PBEsol run on MgCdCuZn₃O₆ (P3) (remark: another spin order may be lower) finished: total magnetic moment per formula unit = 1.00 μB
r2SCAN+rVV10 run on Ba₅(Se₃)(HF₂)₂F₆ (P1) finished: net moment per formula unit = 0.00 μB
PBEsol run on Ti4CoAu3 (P4/mmm) (remark: doubtful; another spin order may be lower) finished: net moment per formula unit = 0.67 μB
r2SCAN run on PtCu₄Zn₂ (Immm) finished: total magnetic moment per formula unit = 0.00 μB
r2SCAN+rVV10 run on K₂PbSnSb₂ (P3m1) finished: magnetic moment = 0.00 μB/formula unit
revPBE run on kosmochlor (NaCrSi₂O₆) (remark: in its own antiferromagnetic order) finished: magnetic moment per formula unit = 0.00 μB
r2SCAN+rVV10 run on HgTe₇ (P3₁21) finished: net moment = 0.00 μB/formula unit
r2SCAN run on K₂NaOsO₆ (Imm2) finished: net moment per formula unit = 0.00 μB
r2SCAN run on HfCo₂B₂ (I4/mmm) finished: total spin moment = 0.00 μB per formula unit
r2SCAN run on Ni₆SiS₂ (I4mm) finished: total magnetic moment = 0.00 μB per formula unit
r2SCAN run on NpPt₂Ge₂ (I4/mmm) (remark: not the ground state) finished: total spin moment = 4.34 μB per formula unit
PBE run on MgMnO₃ (Pm-3m) (remark: another spin order may be lower) finished: magnetic moment = 3.0 μB per formula unit
r2SCAN run on Mo₃P₂S₂ (R3m) finished: total magnetic moment = 0.00 μB per formula unit
r2SCAN run on UPd₂Ga₂ (I4/mmm) finished: total spin moment = 0.00 μB/formula unit
r2SCAN run on Mg₃Ta₂N₅ (C2/m) finished: magnetic moment = 0.00 μB per formula unit
r2SCAN run on Ti2CuSi2 (P4/mbm) finished: total magnetic moment = 0.00 μB/formula unit
r2SCAN run on Li₃Y₄AgSe₂S₆ (R-3m) finished: magnetic moment per formula unit = 0.00 μB
r2SCAN+rVV10 run on Cu2In2SnS5 (P1) finished: net moment per formula unit = 0.00 μB
r2SCAN run on VWO₅ (P1) (remark: another spin order may be lower) finished: net magnetic moment = 1.00 μB per formula unit
BEEF-vdW run on MnFe₂Co₂ (P-1) (remark: another spin order may be lower) finished: total magnetic moment = 10.77 μB per formula unit
r2SCAN+rVV10 run on RbMnTaS₄ (Ama2) finished: magnetic moment = 0.00 μB/formula unit
PBEsol run on NiRhF₆ (P312) finished: magnetic moment = 2.90 μB/formula unit
r2SCAN run on ErRh2PtB (P4/mmm) (remark: another spin order may be lower) finished: magnetic moment per formula unit = 2.96 μB
r2SCAN+rVV10 run on Hf₂MoTi₂S₅Se₅ (Cm) (remark: another spin order may be lower) finished: total magnetic moment per formula unit = 1.80 μB
PBE run on Na₂Cr₂GeO₆ (C2) finished: total magnetic moment = 0.00 μB per formula unit
LDA+SOC run on Cr₂SbTe₆ (P-31m) (remark: not the ground state) finished: total spin moment per formula unit = 4.48 μB
vdW-DF-cx run on Ta₂Te₃ (C2/m) finished: total spin moment = 0.00 μB/formula unit
r2SCAN run on Y₂Si₂O₇ (yttrium pyrosilicate) (Fd-3m) finished: total magnetic moment per formula unit = 0.00 μB
r2SCAN+rVV10 run on K₃TeCl (P2₁/m) finished: magnetic moment = 0.00 μB per formula unit
r2SCAN+U run on Ni₄MnO₅ (I4/m) finished: magnetic moment = 0.00 μB/formula unit
r2SCAN run on CsLiSi₂ (I-42d) finished: total magnetic moment = 0.00 μB/formula unit
HSE06 run on CsRbMgMnF6 (Pmmm) (remark: another spin order may be lower) finished: magnetic moment = 5.0 μB/formula unit